Simulation summary

## Rb2ErInBr6 (P21/c)
r²SCAN+rVV10 results
electric field gradient Vzz at Rb: -1.72 ×10²¹ V/m²
asymmetry parameter of the electric field gradient at Rb: 0.56
Rb quadrupolar coupling constant CQ (absolute value): 5.54 MHz
highest NQR transition frequency for Rb: 2.91 MHz
electric field gradient Vzz at In: 1.67 ×10²¹ V/m²
asymmetry parameter of the electric field gradient at In: 0.57

## monoclinic Li4ScSbO6 (C2, No. 5)
DFT (r2SCAN) results
band gap Eg neglecting spin-orbit coupling (r2SCAN): 4.49 eV

## WFeB2 (Amm2)
r²SCAN + spin-orbit coupling results
W orbital moment for magnetization along the b axis: -0.017 μ_B
Fe orbital moment for magnetization along the b axis: 0.087 μ_B
orbital moment of Fe for a-axis magnetisation: 0.078 μ_B

## Y4HfN5 (I4/m), (110) surface, 16.0 Å film
HSE12s results
electronic DOS in a window of about ±0.2 eV centered on the Fermi energy: 0.223 states/eV per atom

## monoclinic La6NiRu2 (C2/m, No. 12)
DFT (r2SCAN) results
density of electronic states at εF: 0.85 per eV per atom

## trigonal Ba3Mg2Ag2Au4 (P-3m1, No. 164)
DFT (r2SCAN) results
remark: metallic, and in good metals electrons carry most of the heat
bulk-to-shear modulus ratio: 2.74
P-wave velocity VP: 2.89 km s⁻¹
transverse sound velocity: 1.43 km s⁻¹
Debye-averaged speed of sound: 1.61 km s⁻¹
Debye temperature TD: 156 K
theoretical minimum κL: 0.34 W/mK

## BaPuO4(OH)·H2O (P-1)
r²SCAN+U results
average net Bader charge per Ba atom: 1.69 e
average net Bader charge per Pu atom: 2.79 e
average net Bader charge per O atom: -1.05 e
average net Bader charge per H atom: 0.61 e

## tetragonal Li2MgCdAs2 (P-4m2, No. 115)
revPBE0 results
calculated minimum vertical band gap: 2.342 eV

## Ba3Nb2O8(01-12) (R-3m)/LaRhO3(001) (Pnma) heterostructure
r²SCAN+rVV10 with HSE06 band edges results
valence band discontinuity ΔEv (positive if higher in Ba3Nb2O8): -1.94 eV
conduction band discontinuity ΔEc (positive if higher in Ba3Nb2O8): 2.11 eV

## K3PaTi2Te6 (C2/m)
r²SCAN+rVV10 results
shortest Ti–Te distance: 2.86 Å
shortest Pa–Te distance: 3.05 Å
shortest K–Te distance: 3.36 Å

## wurtzite GaN (P63mc), C on N's site next to Sc on Ga's site
hybrid DFT (HSE06) results
total magnetic moment in charge state 0: 1 μ_B
total magnetic moment in charge state -1: 0 μ_B

## cubic ZnTe (F-43m, No. 216), W interstitial defect, under the most favorable growth conditions for the defect
r²SCAN+rVV10 with HSE06 band edges results
ΔHf (EF = E_VBM + Eg/2): 5.54 eV